Computed values

When ordered SnS0.2Se0.8 (R-3m) is calculated with PET-OMAD-S (machine-learned potential), the unit cell volume (hexagonal axes, 30 atoms) is 772.2 Å³.
When Ti6AlSiC4 (P-6m2) is calculated with DFT-PBE, the unit cell volume (12 atoms) is 149.1 Å³.
We ran r²SCAN+rVV10 on RbTl2U3Se8 (Cm) and found that its volume of the conventional unit cell is 952.3 Å³ and its number of atoms in the cell is 28.
When Zr2CN (C2/c) is calculated with DFT-PBEsol, the unit cell volume (Z = 8) is 395.3 Å³.
We ran DFT-r2SCAN on GdCoGa2 (Cmmm) and found that its volume of the conventional unit cell (16 atoms) is 290.2 Å³.
We ran DFT-PBEsol on Cr3OsS4 (P-1) and found that its unit cell volume is 215.1 Å³, its number of atoms in the cell is 16 and its volume per atom is 13.44 Å³.
We ran DFT-PBEsol on Sr4MgO5 (I4/mmm) and found that its unit cell volume (Z = 2) is 314.6 Å³.
We ran r²SCAN+rVV10 on Li2BeF4 (Pnma) and found that its unit cell volume is 249.2 Å³, its number of formula units Z is 4 and its volume per atom is 8.900 Å³.
When GdRu4Ge4Sb2 (I-42m) is calculated with DFT-r2SCAN, the cell volume is 409.2 Å³ and the number of formula units Z is 2.
We ran DFT-PBE on Co2NiSi6 (Immm) and found that its conventional cell volume is 234.1 Å³, its number of formula units Z is 2 and its volume per atom is 13.01 Å³.
When Nb2FeCo3 (P63/mmc) is calculated with DFT-r2SCAN, the unit cell volume (Z = 2) is 157.6 Å³ and the volume per atom is 13.13 Å³.
When Co3In (Pm-3m) is calculated with SevenNet-0 (machine-learned potential), the unit cell volume is 52.60 Å³ and the number of atoms in the cell is 4.
We ran DFT-PBE on SrRu3Rh3As4 (P-6m2) and found that its unit-cell volume (11 atoms) is 176.8 Å³.
When RaLaFe2O5 (Pmma) is calculated with DFT-r2SCAN, the volume of the unit cell is 249.3 Å³, the number of atoms in the cell is 18 and the volume per atom is 13.85 Å³.
We ran DFT-r2SCAN on Al2(CN2)3 (C2/m) and found that its volume of the unit cell is 233.0 Å³, its number of formula units Z is 2 and its volume per atom is 10.59 Å³.
We ran DFT-r2SCAN on HfOS (P213) and found that its unit cell volume (12 atoms) is 183.4 Å³.
We ran DFT-r2SCAN on Mg2RhAg (P4/mmm) and found that its unit cell volume is 65.12 Å³ and its number of formula units Z is 1.
When rock-salt SnTe (Fm-3m) is calculated with DFT-PBEsol, the unit-cell volume (8 atoms) is 248.3 Å³ and the volume per atom is 31.03 Å³.
When sulfuryl chloride (SO2Cl2) (Fdd2) is calculated with r²SCAN+D4, the unit-cell volume is 852.8 Å³ and the number of atoms in the cell is 40.
When SnGe2SiTe5S3 (P1) is calculated with DFT-r2SCAN, the unit cell volume is 388.3 Å³ and the number of atoms in the cell is 12.
We ran DFT-r2SCAN on BaAg8 (Cmmm) and found that its volume of the unit cell is 388.8 Å³ and its number of formula units Z is 2.
When ZrTiN2O (Fmm2) is calculated with DFT-PBEsol (remark: doubtful: it relaxed to a cell whose proportions differ from the given one's by over 8%), the cell volume (20 atoms) is 314.0 Å³ and the volume per atom is 15.70 Å³.
When Ti2TaMo5 (P4/mmm) is calculated with EAM (force field), the cell volume V is 259.7 Å³ and the number of formula units Z is 2.
When Ti4Ru5Ga (P4/mmm) is calculated with PET-OMat-S (machine-learned potential), the unit cell volume is 144.8 Å³ and the number of atoms in the cell is 10.